Calculated properties

the rhombohedral Ti$_{3}$W$_{2}$C$_{4}$N (01$\bar{1}$2) surface [R$\bar{3}$m] was studied in DFT-r2SCAN (remark: on (01−12), next to C and W), where its r²SCAN barrier height ΔE‡ for dissociating adsorbed N$_{2}$ equals 1.62 eV, its DFT-r2SCAN reaction barrier for N$_{2}$ dissociation starting from the free molecule and clean surface equals 0.42 eV, its r2SCAN energy of N$_{2}$ fragments coadsorbed on neighboring sites equals -1.72 eV and its r2SCAN transition-state energy for N$_{2}$ dissociation equals 0.42 eV.